DFT results

BaCaF5 (barium calcium fluoride) (#47) by r2SCAN → occupation n_5p per Ba atom 5.9, band center ε_5p − E_F of occupied Ba states -8.51 eV, occupation n_2p per F atom 5.7, band center ε_2p − E_F of occupied F states -1.51 eV
NdMnPO (#129) by r2SCAN → occupation n_5d per Nd atom 1.4, VBM-referenced center of mass of the occupied Nd 5d partial DOS -4.06 eV, occupation n_3d per Mn atom 5.6, VBM-referenced center of mass of the occupied Mn 3d partial DOS -2.91 eV, occupation n_3p per P atom 4.2, VBM-referenced center of mass of the occupied P 3p partial DOS -2.94 eV
Sr-Y-Ir compound SrY3Ir8 (#160) by r2SCAN → occupation n_4d per Y atom 2.1, band center ε_4d − E_F of occupied Y states -2.90 eV, occupation n_5d per Ir atom 8.0, band center ε_5d − E_F of occupied Ir states -2.87 eV
Mg-Pd-In compound MgPd2In2 (#127) by r2SCAN → occupation n_4d per Pd atom 9.4, band center ε_4d − E_F of occupied Pd states -3.55 eV, occupation n_5s per In atom 1.1, band center ε_5s − E_F of occupied In states -6.41 eV, occupation n_5p per In atom 2.4, band center ε_5p − E_F of occupied In states -3.34 eV
La2Pd4AgAs3 (lanthanum palladium silver arsenide) (#115) by r2SCAN → occupation n_4d per Ag atom 9.8, band center ε_4d − E_F of occupied Ag states -5.00 eV, occupation n_4s per As atom 1.6, band center ε_4s − E_F of occupied As states -11.59 eV, occupation n_4p per As atom 3.7, band center ε_4p − E_F of occupied As states -3.66 eV
Tl2AlPu3O12 (thallium aluminum plutonium oxide) (#12) by r2SCAN+U → occupation n_6d per Pu atom 1.6, VBM-referenced center of mass of the occupied Pu 6d partial DOS -3.63 eV, occupation n_5f per Pu atom 4.8, VBM-referenced center of mass of the occupied Pu 5f partial DOS -1.68 eV, occupation n_2p per O atom 4.5, VBM-referenced center of mass of the occupied O 2p partial DOS -2.50 eV
Fe2CrSi (Fm-3m) by r2SCAN → occupation n_3d per Fe atom 7.1, VBM-referenced center of mass of the occupied Fe 3d partial DOS -2.24 eV, occupation n_3d per Cr atom 5.1, VBM-referenced center of mass of the occupied Cr 3d partial DOS -2.49 eV, occupation n_3p per Si atom 3.0, VBM-referenced center of mass of the occupied Si 3p partial DOS -4.89 eV
Cs3Ca2HgF9 (cesium calcium mercury fluoride) (#164) by r2SCAN → occupation n_5p per Cs atom 5.9, VBM-referenced center of mass of the occupied Cs 5p partial DOS -5.18 eV, occupation n_5d per Hg atom 9.9, VBM-referenced center of mass of the occupied Hg 5d partial DOS -3.37 eV, occupation n_2p per F atom 5.8, VBM-referenced center of mass of the occupied F 2p partial DOS -1.49 eV
CsZr2Br9 (cesium zirconium bromide) (#13) by r2SCAN+rVV10 → occupation n_5p per Cs atom 6.0, VBM-referenced center of mass of the occupied Cs 5p partial DOS -6.60 eV, occupation n_4d per Zr atom 2.5, occupation n_4p per Br atom 5.3, VBM-referenced center of mass of the occupied Br 4p partial DOS -1.46 eV
BiAlS3 (P21/c) by r2SCAN+rVV10 → occupation n_6s per Bi atom 1.9, VBM-referenced center of mass of the occupied Bi 6s partial DOS -9.85 eV, occupation n_6p per Bi atom 2.2, occupation n_3p per Al atom 1.7, occupation n_3p per S atom 4.7, VBM-referenced center of mass of the occupied S 3p partial DOS -2.23 eV
Mg2(AsO4)F (#9) by r2SCAN → occupation n_4s per As atom 0.5, VBM-referenced center of mass of the occupied As 4s partial DOS -7.98 eV, occupation n_4p per As atom 1.2, VBM-referenced center of mass of the occupied As 4p partial DOS -4.37 eV, occupation n_2p per O atom 5.2, VBM-referenced center of mass of the occupied O 2p partial DOS -2.05 eV
MnSnVF6 (P-31c) by r2SCAN+U → occupation n_3d per V atom 3.4, VBM-referenced center of mass of the occupied V 3d partial DOS -0.76 eV, occupation n_2p per F atom 5.7, VBM-referenced center of mass of the occupied F 2p partial DOS -6.37 eV
β-K2Hg3Ge2S8 by r2SCAN+rVV10 → occupation n_3p per K atom 6.0, VBM-referenced center of mass of the occupied K 3p partial DOS -13.02 eV, occupation n_5d per Hg atom 9.9, VBM-referenced center of mass of the occupied Hg 5d partial DOS -6.61 eV, occupation n_4s per Ge atom 1.2, VBM-referenced center of mass of the occupied Ge 4s partial DOS -10.36 eV
Sc5Ga2As2 (Cmce) by r2SCAN → occupation n_4s per As atom 1.6, band center ε_4s − E_F of occupied As states -11.37 eV, occupation n_4p per As atom 4.1, band center ε_4p − E_F of occupied As states -3.34 eV
SrCu2TiS4 (I222) by r2SCAN → occupation n_3d per Cu atom 9.7, VBM-referenced center of mass of the occupied Cu 3d partial DOS -2.58 eV, occupation n_3d per Ti atom 2.6, VBM-referenced center of mass of the occupied Ti 3d partial DOS -3.65 eV, occupation n_3p per S atom 4.9, VBM-referenced center of mass of the occupied S 3p partial DOS -3.87 eV
La4GeBiN (Cmcm) by r2SCAN+rVV10 → occupation n_5d per La atom 1.9, band center ε_5d − E_F of occupied La states -2.17 eV, occupation n_4f per La atom 0.2, band center ε_4f − E_F of occupied La states -2.03 eV, occupation n_4s per Ge atom 1.4, band center ε_4s − E_F of occupied Ge states -7.77 eV